First-principles data

IrNi₃ [Pm-3m] by DFT (r2SCAN) -> L* 86, a* value 3, CIE b* -1, C*ab 3
La₅Ru₂Sb [I4/mcm] by DFT (r2SCAN) -> L* 78, a* value -1, CIE b* 2, C*ab 2
Ga₅Ir₂La [Immm] by DFT (r2SCAN) -> L* 77, a* value 1, CIE b* 4, C*ab 4
CoCrN₂ [R3m] by DFT (r2SCAN) -> L* 76, a* value 0.00, CIE b* 3, C*ab 3
BaPdZrS3 [P21/m] by DFT (r2SCAN) -> L* 63, a* value -2, CIE b* 2, C*ab 2
MgSr₆Zn₅ [Cmmm] by DFT (r2SCAN) -> L* 82, a* value -2, CIE b* -1, C*ab 2
Mg8NiZn2 [C2/m] by DFT (r2SCAN) -> L* 91, a* value 0.00, CIE b* 0.00, C*ab 1
AlGa₂Ge₂IrSc₃ [Amm2] by DFT (r2SCAN) -> L* 75, a* value 1, CIE b* -2, C*ab 2
AsBa₂Bi₃Pd₄ [P-4m2] by r2SCAN+rVV10 -> L* 70, a* value 13, CIE b* 14, C*ab 19
FeGaIr [P-62m] by DFT (r2SCAN) -> L* 79, a* value 1, CIE b* 0.00, C*ab 1
AlCaZn₃ [I4mm] by DFT (r2SCAN) -> L* 83, a* value -5, CIE b* 11, C*ab 12
Ga₂NiV [P4/mmm] by DFT (r2SCAN) -> L* 81, a* value -2, CIE b* 8, C*ab 9
BaPdAuGe2 [P4/nmm] by DFT (r2SCAN) -> L* 81, a* value -3, CIE b* 13, C*ab 13
As₂Sc₇Te₂ [Imm2] by DFT (r2SCAN) -> L* 66, a* value 1, CIE b* 4, C*ab 5
CaCuSb [P6₃/mmc] by DFT (r2SCAN) -> L* 79, a* value -1, CIE b* 1, C*ab 2
Al₂Sn₂Sr₃ [Immm] by DFT (r2SCAN) -> L* 73, a* value 0.00, CIE b* -2, C*ab 2
AgMn₂Zr₃ [P4/mmm] by DFT (r2SCAN) -> L* 80, a* value 0.00, CIE b* 9, C*ab 9
InPdTm [P-62m] by DFT (r2SCAN) -> L* 75, CIE b* -3, C*ab 3
Ba₂RhZn₃ [Fmmm] by DFT (r2SCAN) -> L* 80, a* value 1, CIE b* 2, C*ab 3
Ca3AgIn12 [P4/mmm] by DFT (r2SCAN) -> L* 93, a* value -1, CIE b* 2, C*ab 2
Au₆CaZn₆ [Immm] by DFT (r2SCAN) -> L* 89, a* value 1, CIE b* 1, C*ab 1
LaAg2Ga2 [I4/mmm] by DFT (r2SCAN) -> L* 78, a* value -1, CIE b* 6, C*ab 6
Ag₃Ga₂Sr₂ [Cmcm] by DFT (r2SCAN) -> L* 81, a* value -1, CIE b* -1, C*ab 1
Au₅Ba [P6/mmm] by DFT (r2SCAN) -> L* 79, a* value 7, CIE b* 12, C*ab 14